DFT results

rhombohedral double perovskite Ba2BiO6Ta by vdW-DF-C09 → conventional cell volume (hexagonal axes, 30 atoms) 470.2 Å³
As2Cd2Sr (P-3m1) by HSE12 → cell volume V 129.3 Å³, number of atoms in the cell 5
CsNaPaS3 (P21/m) by r2SCAN+rVV10 → unit cell volume 372.6 Å³, number of formula units Z 2
ordered MgSn0.5Ge1.5O3 (Cm) by PBEsol → conventional cell volume 357.9 Å³, number of atoms in the cell 24
Fe5Ga3Ge2 (P4/mmm) by r2SCAN → cell volume (Z = 1) 134.3 Å³, volume per atom 13.43 Å³
CrDy4Ga12 (Im-3m) by r2SCAN → unit-cell volume (34 atoms) 632.7 Å³
CuW (Pm-3m) by rev-vdW-DF2 → cell volume (2 atoms) 27.55 Å³
CrNb2V (P4/mmm) by MACE-MPA-0 (machine-learned potential) → unit cell volume (Z = 1) 61.62 Å³
AuCuPb4Sn4 (C2) by PET-OMat-S (machine-learned potential) → unit cell volume 551.2 Å³, number of atoms in the cell 20, volume per atom 27.56 Å³
AlNiZnZr (P-3m1) by HSE06 → volume of the unit cell (Z = 2) 125.2 Å³
Co2RuSi6 (P-3m1) by PBEsol → conventional cell volume (Z = 1) 119.0 Å³
CsMgI3 (P63/mmc) by LDA → cell volume (10 atoms) 362.6 Å³
ordered K0.5Rb0.5Te0.5Se0.5 (P3m1) by N12-SX → volume of the unit cell 164.8 Å³, number of atoms in the cell 4, volume per atom 41.21 Å³
La5Sn3 (I4/mcm) by r2SCAN → volume of the unit cell 1068 Å³, number of atoms in the cell 32
As3SSc4 (Cmmm) by HSE06 → conventional cell volume 315.2 Å³, number of formula units Z 2
As2CsRh2 (I4/mmm) by r2SCAN → unit cell volume 240.1 Å³, number of atoms in the cell 10
Sn2As2Se5 (P-3m1) by r2SCAN+rVV10 → unit-cell volume (Z = 1) 221.0 Å³
Mn2O12Sr4TiZr (I4/mmm) by LDA (remark: not the ground state) → unit cell volume 463.9 Å³, number of formula units Z 2
CGa2 (P-3m1) by HSE06 → conventional cell volume (3 atoms) 38.79 Å³, volume per atom 12.93 Å³
NaInO2 (R-3m) by PBE → cell volume V (hexagonal axes, Z = 3) 189.9 Å³, volume per atom 15.82 Å³
AsCaH (Pnma) by PBEsol → volume of the unit cell (12 atoms) 219.3 Å³, volume per atom 18.27 Å³
LiS2Sm (Fd-3m) by PBEsol → volume of the unit cell (64 atoms) 1323 Å³
beta-lithium nitride by r2SCAN → volume of the unit cell 67.68 Å³, number of formula units Z 2
Ba2Zn3 (R-3m) by BEEF-vdW → conventional cell volume (hexagonal axes, Z = 3) 525.4 Å³